r2SCAN meta-GGA gives ThRuAsN in #129 a total magnetic moment of 0.00 μB/formula unit.
r2SCAN meta-GGA gives alpha-LiBO₂ a total magnetic moment of 0.00 μB per formula unit.
r2SCAN meta-GGA gives Ni₄ZnO₅ in #12 a magnetic moment of 0.00 μB/formula unit.
r2SCAN+D4 predicts that CdC₄N₂H₁₄Cl₄ in #14 has a total spin moment of 0.00 μB per formula unit.